* Mn2GeSe5 in R-3m: r2SCAN+rVV10 (remark: the magnetic order is undecided) magnetic moment 0.8 μB per atom
* BaRh5As3 in Cmcm: r2SCAN magnetic moment 0.0 μB per atom
* TiV3B4 in Pmm2: PBEsol magnetic moment 0.0 μB per atom
* MnNiAs in P-62m: r2SCAN magnetic moment 0.0 μB per atom
* MnFe4Ni3 in Pmm2: PBEsol (remark: doubtful) magnetic moment 1.0 μB per atom
* Sr2La14Cu5Zn3O32 in Pm: r2SCAN magnetic moment 0.0 μB per atom
* FeCo2Pt5Ni2 in P2/m, (110) facet, 9.2 Å film: PBEsol magnetic moment 1.0 μB per atom
* Ce2Pd2Cd in P4/mbm: r2SCAN magnetic moment 0.0 μB per atom